First-principles data

Calculations on rhombohedral Bi2S2Te (space group R-3m) with r²SCAN+D3(BJ) yield a conventional cell volume (hexagonal axes, Z = 3) of 432.2 Å³.
With r²SCAN+rVV10, we obtain for Al2Te5 (space group Cmc21) a cell volume (Z = 4) of 920.0 Å³ and a volume per atom of 32.86 Å³.
Calculations on orthorhombic TiPdSi2 (space group Pmc21) with PET-OMat-S (machine-learned potential) yield a volume of the unit cell (8 atoms) of 119.6 Å³ and a volume per atom of 14.95 Å³.
Calculations on rhombohedral CdZn6Se7 (space group R3m) with r²SCAN yield a conventional cell volume (hexagonal axes) of 988.8 Å³ and a number of atoms in the cell of 42.
With PET-OMat-S (machine-learned potential), we obtain for tetragonal CuNi2Sn (space group P4/mmm) a unit cell volume of 53.33 Å³ and a number of formula units Z of 1.
With rigid-ion Morse (force field), we obtain for sapphire (Al2O3) a cell volume (hexagonal axes) of 250.1 Å³ and a number of atoms in the cell of 30.
With PET-OMat-S (machine-learned potential), we obtain for GaAl2P3 (space group Cmcm) a volume of the conventional unit cell of 482.1 Å³ and a number of formula units Z of 4.
Calculations on trigonal Ga2Se3 (space group P-3m1) with r²SCAN+rVV10 yield a unit cell volume (5 atoms) of 111.0 Å³ and a volume per atom of 22.19 Å³.
Calculations on cubic Sn2ClF3 (space group P213) with r²SCAN yield a volume of the unit cell (24 atoms) of 479.8 Å³ and a volume per atom of 19.99 Å³.
Calculations on hexagonal Pb5As3H (space group P63/mcm) with GGA-PBEsol yield a unit cell volume of 427.4 Å³ and a number of atoms in the cell of 18.
With r²SCAN+rVV10, we obtain for monoclinic TlPb2BiTe4 (space group C2/m) a unit cell volume of 555.4 Å³ and a number of atoms in the cell of 16.
Calculations on orthorhombic Zn2GaMg (space group Pmma) with GGA-PBEsol yield a unit cell volume of 130.1 Å³ and a number of formula units Z of 2.